DFT results

* Ni3AlAg2Cu9 [Cm]: HISS magnetic moment per atom 0.18 μB/atom
* chromium(II,III) fluoride [C2/c]: r²SCAN+U magnetic moment per atom 0.00 μB/atom
* ZrV2SnSe8 [P-3m1], antiferromagnetic order between adjacent (0001) planes: rev-vdW-DF2 magnetic moment per atom 0.00 μB/atom
* BaInNb2N5 [P63/mmc]: r2SCAN magnetic moment per atom 0.00 μB/atom
* SnGeTe3 [P-31m]: rev-vdW-DF2 magnetic moment per atom 0.00 μB/atom
* Cu5AuSn2 [Pmm2]: r2SCAN magnetic moment per atom 0.00 μB/atom
* CrPd2Au [P4/mmm]: r2SCAN magnetic moment per atom 0.00 μB/atom
* Mn7ZnN2 [P4/mmm]: optB86b-vdW magnetic moment per atom 0.47 μB/atom
* Cu2AuTaTe4 [P-42m]: r2SCAN magnetic moment per atom 0.00 μB/atom
* Cs6TcP4 [P6_3mc]: r²SCAN+rVV10 magnetic moment per atom 0.00 μB/atom
* YBi2ScO8 [C2]: r²SCAN+rVV10 magnetic moment per atom 0.00 μB/atom
* InTi3Te6 [P2_1/m]: r²SCAN+rVV10 magnetic moment per atom 0.00 μB/atom
* NdZrSb [I4/mmm]: PBEsol (remark: 4f moments left out) magnetic moment per atom 0.00 μB/atom
* Fe3IrPd2 [P4/mmm]: r2SCAN magnetic moment per atom 0.00 μB/atom
* TiFeSb [Pnma]: r2SCAN magnetic moment per atom 0.00 μB/atom
* CrNi7 [P4/mmm]: r2SCAN magnetic moment per atom 0.83 μB/atom